* Rb2CaPd3F12 (space group C2/m): r²SCAN unit cell volume 601.2 Å³, number of atoms in the cell 36
* rhombohedral KIO3 (space group R3m): rSCAN cell volume (hexagonal axes, Z = 3) 262.1 Å³, volume per atom 17.47 Å³
* Mg3Zn3Se4Te2 (space group P3m1): PET-OMAD-S+D3(BJ) (machine-learned potential) cell volume V 304.0 Å³, number of atoms in the cell 12, volume per atom 25.33 Å³
* tungsten tetraboride (space group P63/mmc, no. 194): HSE06+D3 unit cell volume (10 atoms) 79.70 Å³
* MgZn2S3 (space group Cmc21): r²SCAN+rVV10 volume of the conventional unit cell (24 atoms) 489.4 Å³
* Cs2CuCl3Br (space group I4mm, no. 107): r²SCAN+D3(BJ) unit cell volume 427.6 Å³, number of formula units Z 2
* Mg2CdZnO4 (space group Imm2): MACE-MPA-0 (machine-learned potential) cell volume 349.9 Å³, number of formula units Z 4
* MoCu6Zn (space group P4/mmm, no. 123): MACE-MPA-0 (machine-learned potential) volume of the unit cell (Z = 1) 102.9 Å³, volume per atom 12.86 Å³
* WAl2 (space group P63/mmc): GGA-PBEsol unit cell volume (12 atoms) 210.7 Å³
* KBr3 (space group Pa-3): r²SCAN+rVV10 volume of the conventional unit cell (Z = 4) 532.8 Å³
* ScAg3Zn8 (space group P3m1, no. 156): GGA-PBEsol volume of the conventional unit cell 180.9 Å³, number of formula units Z 1
* niobium pentabromide (space group C2/m, no. 12): r²SCAN+rVV10 unit cell volume (Z = 4) 745.0 Å³
* digallium pentatelluride (space group I4/m, no. 87): GGA-PBEsol unit cell volume 421.9 Å³, number of formula units Z 2, volume per atom 30.13 Å³
* TaTi2MoP4 (space group Pmm2, no. 25): r²SCAN+D3(BJ)-ATM volume of the conventional unit cell (Z = 1) 121.2 Å³
* YAu6Al (space group C2/m, no. 12): PET-OMAD-S (machine-learned potential) unit cell volume 283.6 Å³, number of formula units Z 2
* NaSnO(PO4) (space group C2/c, no. 15): LDA cell volume 371.2 Å³, number of atoms in the cell 32, volume per atom 11.60 Å³
* manganese selenide (space group P63/mmc, no. 194): GGA-PBEsol (remark: not the ground state) cell volume (4 atoms) 69.06 Å³, volume per atom 17.26 Å³
* rocksalt titanium nitride: LDA cell volume V 73.00 Å³, number of atoms in the cell 8
* TlInSSe (space group R3m, no. 160): AM05 cell volume V (hexagonal axes, Z = 3) 302.1 Å³
* AlVGe (space group P4/nmm, no. 129): r²SCAN+D3(BJ)-ATM unit cell volume (Z = 2) 91.07 Å³
* Hg2Zn3S3Se2 (space group R3m, no. 160): LDA volume of the unit cell (hexagonal axes) 666.0 Å³, number of formula units Z 3, volume per atom 22.20 Å³
* Pb2Pa2S7 (space group Imm2, no. 44): r²SCAN cell volume V 510.4 Å³, number of formula units Z 2
* CZTSe (space group I-42m, no. 121): PBEsol+D3(BJ) unit cell volume (16 atoms) 351.6 Å³
* ilmenite-type sodium niobate: GGA-PBEsol unit-cell volume (hexagonal axes, 30 atoms) 384.0 Å³